Calculated properties

r2SCAN gives amorphous Ti50Nb30Ge20 oxide (remark: a learned potential made the glass) a static dielectric constant ε_0 of 20.547.
r2SCAN predicts that Ge₂₁P₉Se₇₀ glass (at.%) (remark: a learned potential made the glass) has a static dielectric constant ε_0 of 7.797.
r2SCAN predicts that amorphous Zr58Ti26Si11Hf5 oxide (remark: a learned potential made the glass) has a static dielectric constant ε_0 of 20.916.
r2SCAN gives Sb₃₄Te₃₆S₃₀ glass (at.%) (remark: a learned potential made the glass) a static dielectric constant ε_0 of 38.377.
r2SCAN gives SiO₂–Al₂O₃ glass (89.5 mol% SiO₂, 10.5 mol% Al₂O₃) (remark: a learned potential made the glass) a static dielectric constant ε_0 of 4.170.
r2SCAN predicts that amorphous Si55H31N8O6 at 1.809 g/cm³ (remark: a learned potential made the glass) has a static dielectric constant ε_0 of 7.929.
r2SCAN gives ZnO–GeO₂–In₂O₃–Al₂O₃ glass (50.3 mol% ZnO, 29.9 mol% GeO₂, 10.2 mol% In₂O₃, 9.6 mol% Al₂O₃) (remark: a learned potential made the glass) a static dielectric constant ε_0 of 11.954.
r2SCAN predicts that amorphous Zn59In22Sn12Ga7 oxide (remark: a learned potential made the glass) has a static dielectric constant ε_0 of 13.425.
r2SCAN gives La₀.₅₆Al₀.₂₇Hf₀.₁₇O₁.₀₉N₀.₃₃ glass (remark: a learned potential made the glass) a static dielectric constant ε_0 of 21.536.
r2SCAN predicts that In₁₈Ge₁₀As₂₇Se₄₅ glass (at.%) (remark: a learned potential made the glass) has a static dielectric constant ε_0 of 16.936.
r2SCAN predicts that H₃₇N₂₆Si₃₇ glass (2.243 g/cc) (remark: a learned potential made the glass) has a static dielectric constant ε_0 of 7.007.
r2SCAN gives amorphous Al60Si21Ge10Y9 oxide (remark: a learned potential made the glass) a static dielectric constant ε_0 of 7.805.